DFT results

Within LDA, GaOY3 in Pm-3m, cubic is found to have a volume of the conventional unit cell of 96.54 Å³ and a number of atoms in the cell of 5.
Within HSE06, AgCu2Pd3 in P-3m1, trigonal is found to have a volume of the conventional unit cell (Z = 1) of 87.19 Å³.
AgB2H8Na in P3m1, trigonal was studied in PET-OMAD-S (machine-learned potential), where its volume of the conventional unit cell equals 134.6 Å³ and its number of atoms in the cell equals 12.
Within PET-OMat-S (machine-learned potential), Al3NiPt in P3m1, trigonal is found to have a volume of the conventional unit cell of 75.48 Å³ and a number of atoms in the cell of 5.
SrTl2Ga2 in I4/mmm was studied in r²SCAN, where its volume of the conventional unit cell (10 atoms) equals 263.1 Å³ and its volume per atom equals 26.31 Å³.
potassium bisulfate in P21/c, monoclinic was studied in r²SCAN+rVV10, where its volume of the conventional unit cell (28 atoms) equals 364.8 Å³.
In3Li in I4/mmm, tetragonal was studied in PET-OMAD-S (machine-learned potential), where its volume of the conventional unit cell (Z = 2) equals 180.6 Å³.
Within PBEsol, Fe3CoPt3Ni5 in Pmm2 is found to have a volume of the conventional unit cell of 142.8 Å³, a number of formula units Z of 1 and a volume per atom of 11.90 Å³.